trigonal Al6P5As (space group P3m1, trigonal) was studied in GFN1-xTB (tight binding), where its unit cell volume (Z = 1) equals 257.6 Å³.
monoclinic ZnAg2SiO4 (space group Pc, monoclinic) was studied in r2SCAN, where its conventional cell volume equals 207.7 Å³ and its number of atoms in the cell equals 16.